{"formula": "Ag₂Pt₃", "sg": "R3̄m, No. 166", "case": "Ne interstitial (Neᵢ)", "xc": "r2SCAN meta-GGA", "binding energy (BE) of one additional Ne atom [eV]": -5.75, "change in cell volume induced by one extra neon atom [Å³]": 22.0, "change in total magnetization of the cell upon insertion of one Ne atom [μB]": 0.00}